First-principles data

## C14H10N6S4Zn (P21212), H vacancy, site 4c at 0.22 0.22 0.93, in equilibrium with the phases into which the crystal would decompose
r2SCAN+rVV10 with HSE06 band edges results
formation energy with Fermi level in mid gap: 1.47 eV